Simulation summary

Formula	Symmetry	Theory	Remark	Magnetic moment [μB/formula unit]
CH6O8P2Pu	P21/c	r²SCAN+rVV10	-	4.00
FeTl₁₂	Im3̄, no. 204	mBEEF	another spin order may be lower	2.75
SrNiPdO₄	Imma, no. 74	r²SCAN+U	-	2.00
TlCuUS₄	P2₁/m, no. 11	r2SCAN	-	1.37
BaRu₂O₆	P3̄1m, no. 162	r²SCAN+rVV10	-	0.00
InGa2S4	Fd-3m	r2SCAN	-	0.00
MgSiTeO6	P312	HSE06	-	0.00
Nd2O3	P-3m1	PBEsol	other calculations of this phase find no net moment	6.0
Rb₂SnTe₄	C2/m, no. 12	r²SCAN+rVV10	-	0.00
FeCo₂O₄	Imma, no. 74	r2SCAN	-	2.00
FeNiP	P6̄2m, no. 189	HSE06	other calculations of this phase find no net moment	2.98
Li2SrCdAs2	P3m1	r²SCAN+rVV10	-	0.00
Ta₉IrSb₂	P3̄, no. 147	r²SCAN+rVV10	-	0.00
IrPO₄	Imma, no. 74	r2SCAN	-	0.00
Nb₂NiSi₂	Immm, no. 71	r2SCAN	-	0.00
NaLiY2F8	Cmcm	r²SCAN+rVV10	-	0.00
Sr₃BN₃	P4/mmm, no. 123	r2SCAN	-	0.00
CsHgSbTe₃	P2₁/c, no. 14	r2SCAN	-	0.00
Cs₂Fe(CO₃)₂	C2/m, no. 12	r²SCAN+U	-	0.00
A15 V3Pd	Pm-3n	PBE	-	0.00
RhPt3	I4/mmm	r2SCAN	-	2.05
1T-VSe2	P-3m1	HSE06	-	1.03
Yb₂InGe₂	P4/mbm, no. 127	r2SCAN	-	0.00
Co₂PdNi₂	I4/mmm, no. 139	HSE06	another spin order may be lower	5.82